According to RPA@r2SCAN, intermetallic TaCo₃ in P6₃/mmc, #194 has a ΔE (vs. R3̄m phase) of -0.75 meV per atom.